- La4N2Te2Se (C2/m): r2SCAN with spin–orbit coupling (remark: The undoped crystal's own electrons and holes change the coefficient by 10 μV/K or more up to 10¹⁸ per cm³ at 900 K, and the second set's often at heavier doping and lower temperature too. Those values hang on the gap, and on giving electrons and holes the same relaxation time. r2SCAN usually makes a gap too narrow. HSE06 gives these bands a gap of 1.21 eV) carrier concentration n = p in the undoped material at 600 K 1.9e+16 cm^-3, carrier concentration n = p in the undoped material at 900 K 7.2e+17 cm^-3